According to rVV10, HfSnSe4 [No. 10] has a unit cell volume (Z = 1) of 160.3 Å³.
According to r2SCAN, ZrIrSb [F-43m] has a unit cell volume of 253.7 Å³ and a number of atoms in the cell of 12.